DFT results

MnPu<sub>2</sub>N<sub>3</sub> in Immm, #71
functional: PBEsol, harmonic
vibrational contribution to the entropy at T = 298 K from DFT-PBEsol: 143.4 J/(mol K)
min ω<sub>ph</sub>(q) over cell-doubling q (PBEsol, < 0 if imaginary): 58 cm^-1
ω<sub>max</sub>(Γ) (PBEsol, no NAC): 804 cm^-1
⟨ω<sub>ph</sub>⟩ from PBEsol: 298 cm^-1
zero-point vibrational energy calculated with PBEsol: 55.4 meV/atom
ratio of upper to lower edge frequency of the lowest phonon band gap (PBEsol, 1 if no gap): 1.52